DFT results

Crystal	Symmetry	Theory	Result
K3SbTe3Se	R3m, #160	r2SCAN+rVV10	volume of the unit cell (hexagonal axes) 871.7 Å³; number of formula units Z 3
tetragonal lead titanate	-	DFT-PBE	volume of the unit cell 70.26 Å³; number of formula units Z 1; volume per atom 14.05 Å³